Computed values

formula, space group, theory, DOS at the Fermi level [per eV per atom]
TaFe2Ni9, "P4/mmm, No. 123", DFT (r2SCAN), 0.49
ZrRhPdAl, I-4m2, DFT (r2SCAN), 0.23
Sr3IrAu, "C2/m, No. 12", DFT (r2SCAN), 0.59
BaCa2Au3, "Cmmm, No. 65", DFT (r2SCAN), 0.62
NdMnB4, Pbam, DFT (r2SCAN), 0.26
Sr2RhIrGe2, "Ibam, No. 72", r2SCAN+rVV10, 0.47
Nb8Au, "I4/mmm, No. 139", DFT (r2SCAN), 0.81
Sr2Au5Al3, "Ibam, No. 72", DFT (r2SCAN), 0.39
YAlB4, "Pbam, No. 55", DFT (r2SCAN), 0.12
Cr2Pd3Pt3, "Pmmm, No. 47", DFT (r2SCAN), 1.27
DyPtGe, Pnma, DFT (r2SCAN), 0.40
TiNbMo2, "Fm-3m, No. 225", DFT (r2SCAN), 1.13
NiPt2Ag, "R-3m, No. 166", DFT (r2SCAN), 0.66
Cr3MnIr12, "P4/mmm, No. 123", DFT (r2SCAN), 0.67
La5CuGa4, "P4/mmm, No. 123", DFT (r2SCAN), 0.77
Y4AgTe2Se, "P2/m, No. 10", r2SCAN+rVV10, 0.58